Simulation summary

1. GaBiO4 in P3121: PBE unit cell volume 304.7 Å³, number of atoms in the cell 18, volume per atom 16.93 Å³
2. Hg5STe4 in R3m: Stillinger-Weber (force field) unit cell volume (hexagonal axes, 30 atoms) 952.4 Å³
3. Al$_{3}$HfTi$_{2}$Zr in Amm2: r2SCAN unit cell volume (Z = 2) 248.4 Å³
4. BiLa$_{3}$Sb$_{3}$Sc in Amm2: PBEsol unit cell volume (Z = 2) 507.3 Å³, volume per atom 31.71 Å³
5. GeO$_{4}$Zr in Cmmm: MACE-MPA-0 (machine-learned potential) unit cell volume (12 atoms) 138.4 Å³
6. In3P2N in P3m1: PBEsol unit cell volume 131.4 Å³, number of atoms in the cell 6
7. GeS in P2$_{1}$/m: LDA unit cell volume 75.33 Å³, number of formula units Z 2
8. AsFeS in P2$_{1}$/c: r2SCANh unit cell volume 168.7 Å³, number of atoms in the cell 12, volume per atom 14.06 Å³
9. Ag$_{2}$CuNTe$_{4}$ in P$\bar{4}$2$_{1}$m: r2SCAN unit cell volume 409.1 Å³, number of formula units Z 2
10. Ba$_{2}$GaO$_{6}$Ta in Fm$\bar{3}$m: SevenNet-l3i5 (machine-learned potential) unit cell volume (Z = 4) 542.4 Å³
11. MoV$_{3}$W in Cmcm: HSE06 unit cell volume 279.2 Å³, number of atoms in the cell 20, volume per atom 13.96 Å³
12. Cu$_{3}$La$_{2}$PtY$_{2}$ in Cm: MACE-MPA-0 (machine-learned potential) unit cell volume 758.0 Å³, number of formula units Z 4
13. MoSe$_{4}$W in P$\bar{6}$m2: vdW-DF2 unit cell volume 140.6 Å³, number of formula units Z 1
14. NiSi$_{3}$ in P2$_{1}$/m: r2SCAN+rVV10 unit cell volume 111.2 Å³, number of atoms in the cell 8
15. CSi3O8 in Cmmm: SevenNet-0+D3(BJ) (machine-learned potential) unit cell volume 183.3 Å³, number of atoms in the cell 24
16. rock-salt SbSc in Fm$\bar{3}$m: PBEsol unit cell volume (Z = 4) 195.5 Å³, volume per atom 24.44 Å³